Calculated properties

| crystal | symmetry | system | functional | result |
|---|---|---|---|---|
| Mn(BH4)2 | I41/acd | - | DFT (r2SCAN) | average spin moment per Mn atom including induced moments 4.95 μ_B |
| orthorhombic gallium vanadate (0 1 0) | Cmcm, No. 63 | top layer half a plane of Ga, then 2 O, from the bulk band edges | hybrid DFT (HSE06) | surface EA 4.8 eV |